Simulation summary

Within r2SCAN+rVV10, Al0.47Hf0.35Si0.18O1.77 glass (remark: a learned potential made the glass; this method failed its lab check; its conductivities tend to be low) is found to have an Allen–Feldman thermal conductivity κAF at 300 K of 0.849 W/m·K and a thermal diffusivity at 300 K of 0.361 mm²/s.
Within DFT-r2SCAN, the (0 0 1) face of GdRu2Ge2 (I4/mmm) (outermost layer a half layer of Gd, subsurface Ge) is found to have a γ_surf of 1.24 J/m2.